With derived from AMSET without the carriers' screening of phonons (r²SCAN's bands fitted to HSE06's, with spin-orbit coupling), and from the phonons' Boltzmann equation (r²SCAN), we obtain for MgCdSi<sub>2</sub>P<sub>4</sub> (I-4) a peak n-type ZT at 600 K with the lattice thermal conductivity scaled from 300 K of 0.137.
With r²SCAN, we obtain for LiCa<sub>2</sub>CoH<sub>6</sub> (Fm-3m) a total magnetic moment per atom of 0.00 Bohr magnetons per atom.
Calculations on MnPt<sub>2</sub>B (R3m) with r²SCAN yield a shear modulus μ of 49 GPa and a Young's modulus of 136 GPa.
With r²SCAN, we obtain for ScAlO<sub>3</sub> (R-3) (at a temperature of 300 K) a lattice contribution to the thermal conductivity parallel to a of 15 W m-1 K-1, a b-axis lattice thermal conductivity of 15 W m-1 K-1 and a κ<sub>lat</sub> (c axis) of 16 W m-1 K-1.
Calculations on C16H14N2O4S (P-1) with r²SCAN+rVV10 yield an E_above_hull of 216 meV per atom, an atomisation energy per atom of 5.09 eV/atom and a mass per unit volume of 1.54 g/cm³.
Calculations on MgRh deposited on ZnO (0001) with r²SCAN with HSE06 band edges (remark: this method failed its lab check) yield a Schottky barrier to the conduction band of 0.15 eV and a Schottky barrier to the valence band of 2.35 eV.
Calculations on Y2MgTe4 (C2/m) with r²SCAN+rVV10 yield a shear modulus μ of 22.0 GPa, a Young's modulus of 55.7 GPa, a lateral contraction ratio ν of 0.27, a mass per unit volume of 5.28 g/cm³, a B of 39.6 GPa and a universal anisotropy of 0.51.
With r²SCAN shifted to the HSE06 gap, we obtain for RbNa<sub>2</sub>Pu<sub>2</sub>O<sub>7</sub> (Cmcm) a calculated blueshift of the absorption onset from the bandgap of 0.15 eV, an energy at which direct absorption first reaches 10 per micrometre of 2.55 eV, a direct absorption coefficient at 589 nm of 0.00 per μm and an ideal PCE at 0.5 μm absorber thickness (direct transitions only) of 14.5 %.
With PBEsol, we obtain for BeHgS<sub>2</sub> (R3m) (remark: without LO-TO splitting) a top zone-centre optical mode of 588 cm^-1.
With r²SCAN+rVV10, we obtain for CaGaO<sub>2</sub>Cl (C2/m) a volume of 15.8 Å^3/atom.
With PBEsol, we obtain for Mo6RuAlC4 (P-6m2) a single-crystal elastic constant C33 of 448.5 GPa, a single-crystal elastic constant C44 of 119.4 GPa, a Poisson's ratio from the Hill-averaged bulk and shear moduli of 0.292, a longitudinal sound speed in the polycrystalline material of 7.151 km s⁻¹, a transverse wave speed c<sub>T</sub> in a polycrystalline solid of 3.873 km s⁻¹ and a θ<sub>D</sub> from the mean sound velocity of 562.2 K.
With r²SCAN with HSE06 band edges, we obtain for interstitial Ba in Ba3W2O9 (R-3c) a number of unpaired electrons in the +2 charge state of 0.00, a number of unpaired electrons in the +1 charge state of 1 and a number of unpaired electrons in the 0 charge state of 0.00.
With r²SCAN+U, we obtain for Ba3FeTa2O9 (C2/m) a Bader partial charge averaged over Ba sites of 1.59 e, a Bader partial charge averaged over Fe sites of 1.51 e, a Bader partial charge averaged over Ta sites of 2.95 e and a Bader partial charge averaged over O sites of -1.35 e.
With r²SCAN, we obtain for V<sub>Si</sub>[0] in Y<sub>6</sub>Si<sub>2</sub>PTe<sub>3</sub> (C2/m) (36-atom supercell, referenced to the pure elements) a defect formation energy of 2.56 eV.
Calculations on ZnGa<sub>2</sub>SSe<sub>3</sub> (P1) with PBE0 yield a calculated smallest valence-to-conduction band gap at the same k-point of 3.312 eV.
Calculations on MgUF<sub>5</sub> (C2/c) with r²SCAN+U yield an effective valence band density of states (300 K) of 1.6e+21 per cm³ and an energy offset ΔE to the next same-spin valence band of 0.00 eV.
Calculations on SrPd<sub>4</sub>As<sub>6</sub> (C2/c) with r²SCAN yield a 4d orbital population per Pd atom (occupied states) of 9.1, a centroid of the occupied Pd 4d PDOS (E<sub>F</sub> = 0) of -3.65 eV, a 4s orbital population per As atom (occupied states) of 1.7, a centroid of the occupied As 4s PDOS (E<sub>F</sub> = 0) of -11.12 eV, a 4p orbital population per As atom (occupied states) of 3.5 and a centroid of the occupied As 4p PDOS (E<sub>F</sub> = 0) of -3.44 eV.
Calculations on CrFe2Pd2 (I4/mmm) (at 1.5 GPa) with PBEsol (remark: doubtful) yield a total magnetic moment per atom of 0.67 Bohr magnetons per atom.
With HSE06, we obtain for Ca<sub>2</sub>Gd<sub>3</sub>Bi<sub>3</sub>TeO<sub>13</sub> (C2/m) (remark: the magnetic order is undecided) a largest atom-resolved magnetic moment of 6.88 μB, a saturation magnetisation μ_0M_s of 0.00 T and a ferromagnetic stabilization energy relative to the lowest competing magnetic order of -1 meV per magnetic atom.
Calculations on Au<sub>3</sub>GeBi<sub>2</sub> (Imm2) with r²SCAN yield a Bader partial charge averaged over Au sites of -0.54 e, a Bader partial charge averaged over Ge sites of 0.48 e and a Bader partial charge averaged over Bi sites of 0.57 e.
With r²SCAN, we obtain for GdThB8 (Cmmm) a Bader partial charge averaged over Gd sites of 1.63 e, a Bader partial charge averaged over Th sites of 1.92 e and a Bader partial charge averaged over B sites of -0.44 e.
With r²SCAN, we obtain for YAu<sub>2</sub>Al (P6<sub>3</sub>/mmc) (remark: metallic, and in good metals electrons carry most of the heat) a B/G of 2.35, a speed of sound (longitudinal) of 4.10 km s⁻¹, a v<sub>t</sub> of 2.13 km s⁻¹, a mean acoustic wave velocity of 2.39 km s⁻¹, a Θ<sub>D</sub> of 262 K and a κ<sub>L</sub>,min of 0.63 W m-1 K-1.
Calculations on Sc6IrAl3 (P21/m) with r²SCAN yield a shortest Sc–Ir bond length of 2.69 angstrom and a shortest Sc–Al bond length of 2.83 angstrom.
Calculations on InFeGaF<sub>6</sub> (C2) with r²SCAN+rVV10 yield a volume of 15.9 Å^3/atom.